{"compound": "Ba₅Nb₅O₁₄", "space_group": "P2/m", "method": "r2SCAN meta-GGA", "volume of the conventional unit cell [Å³]": 344.2, "number of formula units Z": 1}
{"compound": "Fe₅Al₄Si", "space_group": "P4/mmm", "method": "r2SCAN meta-GGA", "volume of the conventional unit cell (10 atoms) [Å³]": 120.4}